DFT results

Within DFT (PBEsol), Cu2PtCo2 (Immm) is found to have a unit-cell volume of 118.2 Å³, a number of atoms in the cell of 10 and a volume per atom of 11.82 Å³.